First-principles data

| compound | symmetry | functional | result |
|---|---|---|---|
| Pd4NiAuIn6 | I4/mmm | PBEsol | cell volume V 412.7 Å³; number of atoms in the cell 24 |
| La4InGa3O12 | P-1 | PBEsol | volume of the conventional unit cell 246.6 Å³; number of formula units Z 1; volume per atom 12.33 Å³ |
| YLi2B2C | I4/mmm | PBEsol | cell volume V 150.3 Å³; number of formula units Z 2 |
| TaCr2 | P6_3/mmc | PET-OMAD-S (machine-learned potential) | cell volume 161.3 Å³; number of formula units Z 4 |